First-principles data

compound	symmetry	system	theory	remark	result
hexagonal GdFe4B	P6/mmm	-	r²SCAN	-	square root of the per-axis mean-square displacement (MSD) of Gd at 0 K 0.032 angstrom; square root of the per-axis mean-square displacement (MSD) of Fe at 0 K 0.039 angstrom; square root of the per-axis mean-square displacement (MSD) of B at 0 K 0.059 angstrom
monoclinic Cr4OF11	C2	-	HSE	-	largest absolute integrated magnetization in any Cr atomic sphere 2.43 μB; largest absolute integrated magnetization in any O atomic sphere 0.48 μB
triclinic AgZn3GaS5	P1	Zn-on-Ga antisite defect (Zn_Ga), Wyckoff position 1a (0.01, 0.19, 0.6)	r²SCAN with HSE06 band edges	further charges may be stable	(+/-) transition level above the valence band 0.22 eV; (+/-) transition level below the conduction band 2.63 eV
KMn2O4	P-1	-	HSE	-	theoretical E_g 2.06 eV
orthorhombic NaLa2GaS5	Cmc21	-	r²SCAN	-	Ga quadrupolar coupling magnitude 2.83 MHz; highest zero-field quadrupole resonance frequency of the Ga nuclei 1.44 MHz
tetragonal Al3NAs2	I-4m2	(001) biaxial strain, ε = +3%	GGA-PBEsol	-	lowest zone-center optical phonon frequency (negative if imaginary) 83.91 cm⁻¹; orientation-averaged phonon thermal conductivity at 300 K 13.77 W m-1 K-1; κ_lat ⊥ c at 300 K 15.91 W m-1 K-1; isotropic average of the lattice thermal conductivity tensor at 300 K in the absence of isotopic disorder 13.77 W m-1 K-1
NiCu5Al2	Pbam	-	r²SCAN	-	(ρλ)_max (worst transport axis) 9.06 ×10⁻¹⁶ Ω m²
Sr5Pt2In	I4/mcm	-	r²SCAN	-	C_abs/V of a small sphere in water (400–700 nm) 31 μm²/μm³; C_abs/V of a small sphere in water (700–1350 nm) 7.1 μm²/μm³